Calculated properties

Q: What does LDA give for CsAs [Cmcm]?
A: The cell volume (Z = 4) is 281.3 Å³.